formula & symmetry & functional & remark & result \\
\hline
Y$_{7}$ScO$_{12}$ & C2/c, #15 & HSE06 hybrid DFT & - & total magnetic moment 0.00 μB per formula unit \\
LiCoTiSe$_{3}$ & P2$_{1}$/m, #11 & r2SCAN meta-GGA & - & magnetic moment per formula unit 0.00 μB \\
Sc$_{2}$GeSe & R$\bar{3}$m, #166 & r2SCAN meta-GGA & - & magnetic moment per formula unit 0.00 μB \\
BaI8 & P2/m & DFT (PBE) & - & total magnetization 0.00 μB per formula unit \\
Cd(IO$_{3}$)$_{2}$ & P1, #1 & DFT (PBEsol) & - & net moment per formula unit 0.00 μB \\
Li$_{3}$PdSi$_{2}$ & I4$_{1}$/amd, #141 & r2SCAN meta-GGA & - & total magnetic moment 0.00 μB per formula unit \\
K$_{3}$Ba$_{2}$PuO$_{6}$ & C2/m, #12 & r2SCAN meta-GGA & - & magnetic moment per formula unit 0.00 μB \\
PrAgAl$_{3}$ & I4mm, #107 & r2SCAN meta-GGA & other calculations of this phase find no net moment & magnetic moment 2.26 μB per formula unit \\